| formula | space group | functional | result |
|---|---|---|---|
| Ni3Co4Ga | No. 123 | DFT-PBEsol | density of states within about 0.2 eV of the Fermi energy 1.235 states/eV per atom; spin polarization near EF -64.67 %; largest on-site spin moment 1.520 Bohr magnetons; MAE (positive for easy axis) 0.119 meV/atom; MCA energy density (+ easy axis, − easy plane) 1.777 MJ/m³; orbital moment of the most magnetic element 0.082 Bohr magnetons |
| IrNb15S32 | No. 1 | r2SCAN+rVV10 | V/N 19.7 Å³/atom |
| In3GaAl2N6 | No. 156 | PET-OMAD-S (machine-learned potential) | bulk elastic modulus 156 GPa |
| Ta3VC2As2 | No. 156 | DFT-r2SCAN | bulk elastic modulus 224 GPa |
| Hf2TiInC | No. 123 | DFT-r2SCAN | Hf 5d orbital occupancy per atom 3.0; occupied Hf 5d band center relative to the Fermi level -2.81 eV; Ti 3d orbital occupancy per atom 2.8; occupied Ti 3d band center relative to the Fermi level -2.05 eV; In 5s orbital occupancy per atom 1.1; occupied In 5s band center relative to the Fermi level -6.85 eV |
| La3Rh2Au2Ge4 | No. 71 | DFT-r2SCAN | ΔHf -0.96 eV/atom |
| PbSiO4 | No. 141 | r2SCAN+rVV10 | bulk elastic modulus 173 GPa |
| NbV2C2 | No. 166 | OFR2 | ΔHf -0.61 eV/atom |
| Rb4H3I | No. 221 | DFT (LDA) | bulk elastic modulus 14 GPa |
| wolframite-type magnesium tungstate | - | DFT-r2SCAN | second-order elastic constant C33 298 GPa; second-order elastic constant C44 76.7 GPa; second-order elastic constant C66 43.8 GPa |
| Ca2Ni2Cd | No. 71 | DFT-r2SCAN | calculated density 5.03 g/cc; energy relative to competing phases 59 meV/atom; atomisation energy per atom 3.07 eV/atom; DOS(EF) 0.54 per eV per atom |
| Ti4WCo | No. 65 | EAM (force field) | arithmetic mean of the Voigt and Reuss shear moduli 44.37 GPa; E_Hill 120.7 GPa; Poisson's ratio νH in the Hill approximation 0.359; aggregate compressional wave velocity VP 5.261 km s⁻¹; polycrystalline transverse sound velocity 2.464 km s⁻¹; elastic Debye temperature θD 324.8 K |